Computed values

magnesium protactinium bromide MgPaBr₆ (space group C2/m, monoclinic) | DFT-HSE06 | calculated minimum direct band gap: 3.24 eV
beta-Al₂TiO₅ | DFT-HSE06 | calculated minimum direct band gap: 5.01 eV
K₃SiSe₃ (space group C2/m, monoclinic) | DFT-HSE06 | calculated minimum direct band gap: 3.76 eV | calculated fundamental gap including spin–orbit effects: 3.63 eV
ZrSnTe4 (space group Cmc21) | DFT-HSE06 | calculated minimum direct band gap: 0.70 eV
Ba4As2O (space group Cmce) | r2SCAN+rVV10 | calculated minimum direct band gap: 1.06 eV
Ba₂PoF₂ (space group I4/mmm, tetragonal) | DFT-HSE06 | calculated minimum direct band gap: 2.89 eV | calculated fundamental gap including spin–orbit effects: 2.14 eV | calculated minimum direct band gap with spin-orbit coupling: 2.16 eV
K₃Cr(CN)₆ (space group P2₁/c, monoclinic) | DFT-HSE06 | calculated minimum direct band gap: 5.38 eV
sodium aluminum arsenide Na₂Al₂As₃ (space group P2₁/c, monoclinic) | DFT-HSE06 | calculated minimum direct band gap: 1.86 eV | calculated fundamental gap including spin–orbit effects: 1.80 eV